Calculations on Sc replacing Ba in cubic barium fluoride (Fm-3m) with r2SCAN with HSE06 band edges (remark: further charges may be stable) yield a unpaired electrons (charge +1) of 0.00, a unpaired electrons (charge 0) of 1, a unpaired electrons (charge -1) of 0.00 and a unpaired electrons (charge -2) of 1.
With DFT (r2SCAN), we obtain for Ba2BiOsO6 (R-3) a density of 8.31 g/cm³.
Calculations on ZrGe2O6 (P-31m) with r2SCAN+rVV10 yield a lattice thermal conductivity along a at 300 K by the Boltzmann equation in r2SCAN of 19.16 W/(m K), a lattice thermal conductivity along b at 300 K by the Boltzmann equation in r2SCAN of 19.16 W/(m K), a lattice thermal conductivity along c at 300 K by the Boltzmann equation in r2SCAN of 17.24 W/(m K), a free path beyond which half of the heat is carried at 300 K by the Boltzmann equation in r2SCAN of 57.3 nm, a mean lattice thermal conductivity with one isotope of each element at 300 K by the Boltzmann equation in r2SCAN of 19.00 W/(m K) and a share of the heat-carrying phonons' scattering that is by four-phonon collisions at 300 K by the Boltzmann equation in r2SCAN of 2.0 %.
Calculations on a (0001) slab of Zn4Al3 (P63/m) (11.5 Å film) with DFT (r2SCAN) yield a work function of 4.04 eV.